Computed values

crystal & space group & system & functional & remark & result \\
\hline
monoclinic Cd4SiS6 & Cc & holes in the valence band & HSE06 + SOC & - & Seebeck coefficient at 600 K (doping 1e+18 per cm³) 715 μV/K; Seebeck coefficient at 600 K (doping 1e+19 per cm³) 517 μV/K; Seebeck coefficient at 600 K (doping 1e+20 per cm³) 323 μV/K; Seebeck coefficient at 600 K (doping 1e+21 per cm³) 150 μV/K \\
WNiP2 & P63/mmc & holes & r2SCAN + SOC & The undoped crystal's own electrons and holes change the coefficient by 10 μV/K or more up to 10²¹ per cm³ at 300 K, up to 10²¹ at 600 K and up to 10²¹ at 900 K, and the second set's often at heavier doping and lower temperature too. Those values, of which some even have their sign reversed, hang on the overlap, and on giving electrons and holes the same relaxation time. r2SCAN can close a real gap. HSE06 gives these bands no gap & Seebeck coefficient at 600 K (doping 1e+18 per cm³) -5 μV/K; Seebeck coefficient at 600 K (doping 1e+19 per cm³) -5 μV/K \\
rhombohedral strontium titanate (SrTiO3) & R-3c & conduction electrons & r2SCAN + SOC & - & Seebeck coefficient at 600 K (doping 1e+18 per cm³) -711 μV/K; Seebeck coefficient at 600 K (doping 1e+19 per cm³) -513 μV/K; Seebeck coefficient at 600 K (doping 1e+20 per cm³) -317 μV/K; Seebeck coefficient at 600 K (doping 1e+21 per cm³) -139 μV/K \\
monoclinic C4H5LiO2 & C2/c & holes in the valence band & HSE06 + SOC & - & Seebeck coefficient at 600 K (doping 1e+18 per cm³) 681 μV/K; Seebeck coefficient at 600 K (doping 1e+19 per cm³) 483 μV/K; Seebeck coefficient at 600 K (doping 1e+20 per cm³) 286 μV/K \\
orthorhombic gold(III) oxide (Au2O3) & Fdd2 & holes in the valence band & r2SCAN + SOC & The undoped crystal's own electrons and holes change the coefficient by 10 μV/K or more up to 10¹⁸ per cm³ at 900 K, and the second set's often at heavier doping and lower temperature too. Those values hang on the gap, and on giving electrons and holes the same relaxation time. r2SCAN usually makes a gap too narrow. HSE06 gives these bands a gap of 2.47 eV & Seebeck coefficient at 600 K (doping 1e+18 per cm³) 775 μV/K; Seebeck coefficient at 600 K (doping 1e+19 per cm³) 576 μV/K; Seebeck coefficient at 600 K (doping 1e+20 per cm³) 379 μV/K; Seebeck coefficient at 600 K (doping 1e+21 per cm³) 187 μV/K \\
orthorhombic Ga2BaB2O7 & Cmcm & conduction electrons & HSE06 + SOC & - & Seebeck coefficient at 600 K (doping 1e+18 per cm³) -477 μV/K; Seebeck coefficient at 600 K (doping 1e+19 per cm³) -282 μV/K; Seebeck coefficient at 600 K (doping 1e+20 per cm³) -112 μV/K \\
tetragonal platinum(II) sulfide (PtS) & P4_2/m & conduction electrons & HSE06 + SOC & - & Seebeck coefficient at 600 K (doping 1e+18 per cm³) -558 μV/K; Seebeck coefficient at 600 K (doping 1e+19 per cm³) -360 μV/K; Seebeck coefficient at 600 K (doping 1e+20 per cm³) -176 μV/K; Seebeck coefficient at 600 K (doping 1e+21 per cm³) -83 μV/K \\
trigonal NbTaCaO6 & P-31c & conduction electrons & HSE06 + SOC & - & Seebeck coefficient at 600 K (doping 1e+18 per cm³) -823 μV/K; Seebeck coefficient at 600 K (doping 1e+19 per cm³) -625 μV/K; Seebeck coefficient at 600 K (doping 1e+20 per cm³) -428 μV/K; Seebeck coefficient at 600 K (doping 1e+21 per cm³) -237 μV/K \\
rhombohedral calcium uranate & - & conduction electrons & r2SCAN + SOC & The electrons are so heavy that they may hop rather than move in bands, which the calculation assumes & Seebeck coefficient at 600 K (doping 1e+18 per cm³) -861 μV/K; Seebeck coefficient at 600 K (doping 1e+19 per cm³) -663 μV/K; Seebeck coefficient at 600 K (doping 1e+20 per cm³) -464 μV/K; Seebeck coefficient at 600 K (doping 1e+21 per cm³) -265 μV/K \\
D024 Pt3Zr & P6_3/mmc & conduction electrons & HSE06 + SOC & - & Seebeck coefficient at 600 K (doping 1e+18 per cm³) -1 μV/K; Seebeck coefficient at 600 K (doping 1e+19 per cm³) -1 μV/K; Seebeck coefficient at 600 K (doping 1e+20 per cm³) -2 μV/K; Seebeck coefficient at 600 K (doping 1e+21 per cm³) -2 μV/K \\
monoclinic Ag3ScAs2O8 & C2/m & holes in the valence band & HSE06 + SOC & The holes are so heavy that they may hop rather than move in bands, which the calculation assumes & Seebeck coefficient at 600 K (doping 1e+18 per cm³) 789 μV/K; Seebeck coefficient at 600 K (doping 1e+19 per cm³) 591 μV/K; Seebeck coefficient at 600 K (doping 1e+20 per cm³) 392 μV/K; Seebeck coefficient at 600 K (doping 1e+21 per cm³) 189 μV/K \\
orthorhombic SnAg2Se3 & Imm2 & conduction electrons & r2SCAN + SOC & The undoped crystal's own electrons and holes change the coefficient by 10 μV/K or more up to 10¹⁹ per cm³ at 300 K, up to 10²⁰ at 600 K and up to 10²⁰ at 900 K, and the second set's often at heavier doping and lower temperature too. Those values hang on the overlap, and on giving electrons and holes the same relaxation time. r2SCAN can close a real gap & Seebeck coefficient at 600 K (doping 1e+18 per cm³) -21 μV/K; Seebeck coefficient at 600 K (doping 1e+19 per cm³) -35 μV/K; Seebeck coefficient at 600 K (doping 1e+20 per cm³) -107 μV/K; Seebeck coefficient at 600 K (doping 1e+21 per cm³) -47 μV/K \\
rhombohedral TaCuO3 & R-3 & conduction electrons & r2SCAN + SOC & The undoped crystal's own electrons and holes change the coefficient by 10 μV/K or more up to 10¹⁸ per cm³ at 900 K, and the second set's often at heavier doping and lower temperature too. Those values hang on the gap, and on giving electrons and holes the same relaxation time. r2SCAN usually makes a gap too narrow. HSE06 gives these bands a gap of 2.93 eV & Seebeck coefficient at 600 K (doping 1e+18 per cm³) -818 μV/K; Seebeck coefficient at 600 K (doping 1e+19 per cm³) -620 μV/K; Seebeck coefficient at 600 K (doping 1e+20 per cm³) -421 μV/K; Seebeck coefficient at 600 K (doping 1e+21 per cm³) -221 μV/K \\
monoclinic CaSr5Te6 & C2/m & conduction electrons & HSE06 + SOC & - & Seebeck coefficient at 600 K (doping 1e+18 per cm³) -568 μV/K; Seebeck coefficient at 600 K (doping 1e+19 per cm³) -371 μV/K; Seebeck coefficient at 600 K (doping 1e+20 per cm³) -184 μV/K; Seebeck coefficient at 600 K (doping 1e+21 per cm³) -50 μV/K \\
monoclinic Al4MgO7 & C2/c & holes in the valence band & r2SCAN + SOC & - & Seebeck coefficient at 600 K (doping 1e+18 per cm³) 791 μV/K; Seebeck coefficient at 600 K (doping 1e+19 per cm³) 593 μV/K; Seebeck coefficient at 600 K (doping 1e+20 per cm³) 396 μV/K; Seebeck coefficient at 600 K (doping 1e+21 per cm³) 208 μV/K \\
monoclinic GaBiCl4 & C2/c & conduction electrons & HSE06 + SOC & - & Seebeck coefficient at 600 K (doping 1e+18 per cm³) -655 μV/K; Seebeck coefficient at 600 K (doping 1e+19 per cm³) -457 μV/K; Seebeck coefficient at 600 K (doping 1e+20 per cm³) -260 μV/K; Seebeck coefficient at 600 K (doping 1e+21 per cm³) -73 μV/K \\